Calculated properties

Within DD-RSH-CAM, Mg at the Al position (Mg_Al) in ordered In₀.₇₅Al₀.₂₅Sb (I4̄2m, #121) is found to have an acceptor level (0/−1) above E_v of 0.02 eV and an acceptor level (0/−1) below E_c of 0.89 eV.
Within r2SCAN, Mg2TaPt3Sb3 (Cc) is found to have a rigidity modulus of 54.9 GPa, a Young's modulus of elasticity of 143 GPa, a ν of 0.30, a mass density of 10.5 g/cc, a bulk modulus B of 122 GPa and an A_U of 0.18.